DFT results

[r²SCAN] Ag₂MgF₈ (space group P2₁/c): principal component of the electric field gradient at the silver site = -23.6 ×10²¹ V/m², asymmetry parameter of the electric field gradient at Ag = 0.09, principal component of the electric field gradient at the magnesium site = -0.81 ×10²¹ V/m², asymmetry parameter of the electric field gradient at Mg = 0.52, magnitude of e²qQ/h at the Mg site = 3.89 MHz, highest zero-field quadrupole resonance frequency of the Mg nuclei = 1.11 MHz
[r²SCAN] Ba6RhAu3 (space group P21/c): principal component of the electric field gradient at the rhodium site = -1.71 ×10²¹ V/m², asymmetry parameter of the electric field gradient at Rh = 0.44